Calculated properties

Compound, Functional, Remark, Ideal work of separation (W_sep) [J/m2]
"RuAl(110)/ScPdSb(110) interface, coincidence cell 2", r2SCAN+rVV10, this method failed a lab check: work of separation, 2.83